formula, symmetry, theory, result
W3Mo, Immm, EAM (force field), unit cell volume (8 atoms) 127.1 Å³
Ge3Mo3O16Zn4, No. 26, r2SCAN meta-GGA, cell volume 554.3 Å³; number of formula units Z 2
Al2BAs3, P3m1, DFT (PBEsol), cell volume (Z = 1) 118.8 Å³
Ru3Sb2Zr2, No. 160, r2SCAN meta-GGA, unit cell volume (hexagonal axes) 385.8 Å³; number of formula units Z 3; volume per atom 18.37 Å³